DFT results

Task: estimate the DFT (r2SCAN) result for AgAu (#166).
Answer: incompressibility 129 GPa

Q: What does DFT (PBEsol) give for CdPb3 (#221)?
A: The incompressibility is 48 GPa.

Q: What does DFT (r2SCAN) give for LaFe4Si12 (Im-3)?
A: The incompressibility is 112 GPa.

Task: estimate the PET-OMAD-S (machine-learned potential) result for ordered Cd0.5Hg0.5S (#8).
Answer: incompressibility 60 GPa